| compound | space group | case | method | result |
|---|---|---|---|---|
| GaIn₂ScN₄ | C2/m, monoclinic | -1.5% equibiaxial strain in (010) | r2SCAN | strain energy 6.779 meV/atom; average in-plane stress (tensile positive) -6.421 GPa |
| Rb₂TeO₃ (rubidium tellurite) | C2/m, monoclinic | - | r2SCAN | slope of Eg versus pressure -22.1 meV/GPa; calculated ∂Eg/∂(ln V) 0.50 eV; calculated aV (lowest direct gap) 0.19 eV; bulk modulus B 22.5 GPa |
| Al₂Ag₄TiSc | P4/mmm, tetragonal | - | r2SCAN | reflectance at a wavelength of 450 nm 41 %; reflectance at a wavelength of 550 nm 43 %; reflectance at a wavelength of 633 nm 41 %; reflectance at a wavelength of 650 nm 42 % |
| CdCu₂Nd₂ | Cmmm, orthorhombic | - | r2SCAN | ρλ product along the least favorable axis 18.0 ×10⁻¹⁶ Ω m² |